First-principles data

| formula | space group | method | result |
|---|---|---|---|
| Mo2 S4 Se2 W1 | P3m1 | r2SCAN+rVV10 | W 5d orbital occupancy per atom 5.0; occupied W 5d band center relative to the valence band maximum -2.96 eV; Mo 4d orbital occupancy per atom 5.1; occupied Mo 4d band center relative to the valence band maximum -3.81 eV; Se 4p orbital occupancy per atom 4.2; occupied Se 4p band center relative to the valence band maximum -3.49 eV |
| Li3Tl3PdO8 | R-3m | r²SCAN | O 2p orbital occupancy per atom 5.0; occupied O 2p band center relative to the valence band maximum -2.35 eV |
| C4 Fe3 O12 Pb1 | C2 | r2SCAN+U | C 2p orbital occupancy per atom 1.4; occupied C 2p band center relative to the valence band maximum -7.79 eV; O 2p orbital occupancy per atom 4.8; occupied O 2p band center relative to the valence band maximum -4.98 eV |
| Br1 Lu1 O1 | P4/nmm | r2SCAN+rVV10 | Br 4p orbital occupancy per atom 5.4; occupied Br 4p band center relative to the valence band maximum -1.51 eV |
| Fe1 In2 Zr6 | P-62m | r²SCAN | In 5p orbital occupancy per atom 2.5; centroid of the occupied In 5p PDOS (E_F = 0) -2.03 eV |
| MnRh4CuAl2 | P4/mmm | r²SCAN | Mn 3d orbital occupancy per atom 5.5; centroid of the occupied Mn 3d PDOS (E_F = 0) -2.87 eV; Rh 4d orbital occupancy per atom 8.5; centroid of the occupied Rh 4d PDOS (E_F = 0) -2.66 eV; Cu 3d orbital occupancy per atom 9.7; centroid of the occupied Cu 3d PDOS (E_F = 0) -2.37 eV |
| Sc2Co3Ir | R-3m | r²SCAN | Sc 3d orbital occupancy per atom 1.9; centroid of the occupied Sc 3d PDOS (E_F = 0) -2.41 eV; Co 3d orbital occupancy per atom 7.8; centroid of the occupied Co 3d PDOS (E_F = 0) -2.62 eV; Ir 5d orbital occupancy per atom 8.1; centroid of the occupied Ir 5d PDOS (E_F = 0) -3.26 eV |
| Ag1 Ba6 Pd1 Pt2 | R3 | r²SCAN | Ba 5p orbital occupancy per atom 6.0; centroid of the occupied Ba 5p PDOS (E_F = 0) -14.11 eV; Pd 4d orbital occupancy per atom 9.7; centroid of the occupied Pd 4d PDOS (E_F = 0) -2.72 eV; Pt 5d orbital occupancy per atom 9.5; centroid of the occupied Pt 5d PDOS (E_F = 0) -2.78 eV |
| Fe2 S2 Y5 | Cmcm | r²SCAN | Y 4d orbital occupancy per atom 2.1; centroid of the occupied Y 4d PDOS (E_F = 0) -2.08 eV; Fe 3d orbital occupancy per atom 6.8; centroid of the occupied Fe 3d PDOS (E_F = 0) -2.24 eV; S 3p orbital occupancy per atom 4.7; centroid of the occupied S 3p PDOS (E_F = 0) -4.86 eV |
| C20H8Cl2N4O4 | P2_1/c | r2SCAN+rVV10 | C 2p orbital occupancy per atom 2.5; occupied C 2p band center relative to the valence band maximum -4.88 eV; H 1s orbital occupancy per atom 0.7; occupied H 1s band center relative to the valence band maximum -5.45 eV; O 2p orbital occupancy per atom 4.6; occupied O 2p band center relative to the valence band maximum -3.32 eV |
| Ca2 Ga2 Ir1 | C2/c | r²SCAN | Ir 5d orbital occupancy per atom 8.3; centroid of the occupied Ir 5d PDOS (E_F = 0) -2.37 eV; Ga 4s orbital occupancy per atom 1.4; centroid of the occupied Ga 4s PDOS (E_F = 0) -6.41 eV; Ga 4p orbital occupancy per atom 2.6; centroid of the occupied Ga 4p PDOS (E_F = 0) -2.49 eV |
| C16H14F3NO3 | P-1 | r2SCAN+rVV10 | N 2p orbital occupancy per atom 3.2; occupied N 2p band center relative to the valence band maximum -4.41 eV; F 2p orbital occupancy per atom 5.1; occupied F 2p band center relative to the valence band maximum -6.88 eV |
| F2 O4 Rb1 S1 Sb1 | Pna2_1 | r²SCAN | S 3p orbital occupancy per atom 1.2; occupied S 3p band center relative to the valence band maximum -6.00 eV; O 2p orbital occupancy per atom 4.9; occupied O 2p band center relative to the valence band maximum -2.85 eV; F 2p orbital occupancy per atom 5.6; occupied F 2p band center relative to the valence band maximum -3.35 eV |
| Al5 Ga1 Hf2 | Pbam | r²SCAN | Hf 5d orbital occupancy per atom 3.5; centroid of the occupied Hf 5d PDOS (E_F = 0) -3.04 eV; Ga 4s orbital occupancy per atom 1.0; centroid of the occupied Ga 4s PDOS (E_F = 0) -7.36 eV; Ga 4p orbital occupancy per atom 2.2; centroid of the occupied Ga 4p PDOS (E_F = 0) -4.28 eV |
| Al1 Pt2 Zn1 | P4/mmm | r²SCAN | Pt 5d orbital occupancy per atom 9.1; centroid of the occupied Pt 5d PDOS (E_F = 0) -4.25 eV; Zn 3d orbital occupancy per atom 10; centroid of the occupied Zn 3d PDOS (E_F = 0) -7.97 eV; Al 3p orbital occupancy per atom 2.4; centroid of the occupied Al 3p PDOS (E_F = 0) -5.22 eV |
| Bi2 Nd1 Ni2 | P4/nmm | r²SCAN | Bi 6p orbital occupancy per atom 3.5; centroid of the occupied Bi 6p PDOS (E_F = 0) -3.69 eV |